| formula | symmetry | method | remark | result |
|---|---|---|---|---|
| Rb2KAlF6 | I4/m | PBE | - | cell volume (Z = 2) 344.0 Å³; volume per atom 17.20 Å³ |
| CsGdMgS3 | Cmcm | r2SCAN+rVV10 | - | unit cell volume 681.4 Å³; number of atoms in the cell 24; volume per atom 28.39 Å³ |
| Zn2CuAg | Imma | r2SCAN | - | cell volume V (Z = 4) 226.3 Å³ |
| Sr2NiGe2Si | Fddd | PBE | - | volume of the unit cell (96 atoms) 2251 Å³ |
| Ag2V2F15 | P2/m | r2SCAN+U | - | unit cell volume (19 atoms) 367.3 Å³ |
| eta-TiNi3 | P63/mmc | revTPSS | - | volume of the unit cell (Z = 4) 180.2 Å³; volume per atom 11.26 Å³ |
| Ta2NbC3 | Amm2 | SevenNet-0 (machine-learned potential) | - | cell volume (Z = 2) 140.6 Å³ |
| NaBr | Pm-3m | PET-MAD-S 1.6 (machine-learned potential) | - | unit cell volume 50.08 Å³; number of atoms in the cell 2 |
| In2TeS | P3m1 | vdW-DF-cx | - | unit cell volume 145.5 Å³; number of atoms in the cell 4; volume per atom 36.37 Å³ |
| MnBe3 | P63/mmc | r2SCAN | - | unit-cell volume 71.92 Å³; number of formula units Z 2; volume per atom 8.990 Å³ |
| half-Heusler ScAuSn | F-43m | CHGNet 0.3.0+D3(BJ) (machine-learned potential) | - | unit cell volume (Z = 4) 264.3 Å³; volume per atom 22.03 Å³ |
| Zr6PtZn | Pm-3 | PBEsol | - | unit-cell volume (8 atoms) 157.6 Å³; volume per atom 19.70 Å³ |
| W2OsN | P6_3/mmc | r2SCAN | - | volume of the unit cell (Z = 2) 100.1 Å³ |
| CuAsS | P-3m1 | LDA | - | unit cell volume 110.9 Å³; number of formula units Z 2; volume per atom 18.48 Å³ |
| Heusler Cu2TiAl | - | r2SCAN | - | conventional cell volume (Z = 4) 213.9 Å³; volume per atom 13.37 Å³ |
| CaNiH3BP2O10 | C2/c | r2SCAN+U | - | unit cell volume 702.7 Å³; number of formula units Z 4; volume per atom 9.760 Å³ |
| PbZn5S6 | P3m1 | revPBE | - | volume of the conventional unit cell (Z = 1) 273.8 Å³ |
| V3CrRu4 | Im-3m | PET-OMat-S (machine-learned potential) | - | unit cell volume 216.7 Å³; number of formula units Z 2; volume per atom 13.54 Å³ |
| Ag2B | Pnnm | optB88-vdW | - | unit cell volume (Z = 2) 92.58 Å³ |
| δ-TiH2 | Fm-3m | PBE0 | - | unit cell volume 83.88 Å³; number of atoms in the cell 12 |
| tetragonal perovskite BaTiO3 | - | rigid-ion Morse (force field) | doubtful | unit cell volume 64.13 Å³; number of formula units Z 1 |
| VAl | P4/mmm | PBE | - | unit cell volume 28.56 Å³; number of formula units Z 1 |
| Sr2Zn3Al | P-6m2 | MACE-MPA-0 (machine-learned potential) | - | unit cell volume 153.3 Å³; number of formula units Z 1; volume per atom 25.56 Å³ |
| BaZrO3 | I4/mcm | HSE06 | - | unit-cell volume 294.6 Å³; number of atoms in the cell 20 |